Experiment gives CaSe (Fm-3m) a band gap of 3.85 eV (NaCl type, single crystal, 2 K, indirect, X conduction band to Γ valence band). Calculations on rocksalt calcium selenide [Fm-3m] with HSEsol yield a calculated electronic band gap of 2.85 eV. Calculations on KFe2P2 [I4/mmm] with DFT-r2SCAN yield a calculated electronic band gap of 0.08 eV. Calculations on tetragonal CoCu8 [I4/mmm] (on the lattice of CoNi8) with HISS yield a calculated electronic band gap of 0.00 eV. With DFT-r2SCAN, we obtain for monoclinic Sr2AgAu6Al [C2/m] a calculated electronic band gap of 0.00 eV. With DFT-HSE06, we obtain for triclinic C16H17BrN2O4 [P-1] a calculated electronic band gap of 3.31 eV. With DFT-HSE06, we obtain for LiAgSiS3 [Cc] a calculated electronic band gap of 3.53 eV. With DSH, we obtain for Cs3TaO2S2 [Imm2] (at 2 GPa) a calculated electronic band gap of 5.78 eV. With DFT-HSE06, we obtain for trigonal Sr2SBr2 [P-3m1] a calculated electronic band gap of 4.55 eV. Calculations on orthorhombic AgHf2TeO8 [Cmmm] with DFT-r2SCAN yield a calculated electronic band gap of 0.67 eV. With DFT-HSE06, we obtain for triclinic LuSc2CuO6 [P-1] a calculated electronic band gap of 2.02 eV. With DFT-HSE06, we obtain for monoclinic Cu4In3Bi [C2/m] a calculated electronic band gap of 0.00 eV. Calculations on tetragonal Y4TiAl5 [P4/mmm] with DFT-HSE06 yield a calculated electronic band gap of 0.00 eV.